Calculated properties

Crystal & Space group & Theory & Volume of the conventional unit cell [Å³] & Number of atoms in the cell \\
\hline
Mg-Ti-Ir compound MgTi$_2$Ir & Fm-3m, No. 225 & r2SCAN & 254.6 & 16 \\